Computed values

Q: What does r²SCAN with independent particles and HSE06's gap, at long wavelengths give for LiMg2TcN4 in Pna21?
A: The independent-particle birefringence Δn in the long-wavelength limit is 0.032 and the long-wavelength refractive index (IPA) is 2.41.

Task: estimate the r²SCAN+rVV10 with independent particles and HSE06's gap, at long wavelengths result for hexagonal K$_{5}$CuAs$_{2}$ in P6$_{3}$/mmc, hexagonal.
Answer: independent-particle birefringence Δn in the long-wavelength limit 0.481 and long-wavelength refractive index (IPA) 2.41